Formula	Space group	Theory	Elongation of the equilibrium shape	Flatness of the equilibrium shape	Formation energy of a 5 nm particle [eV per atom]	Share of the equilibrium shape on {0001} [%]
Ag1 Pd2 Re2	P-3m1	DFT (r2SCAN)	1	1.53	0.211	44